{"formula": "ZnB4N4", "sg": "P-6m2", "xc": "r2SCAN+rVV10", "contrast of the reflectance between polarisations at 1550 nm [points]": 26}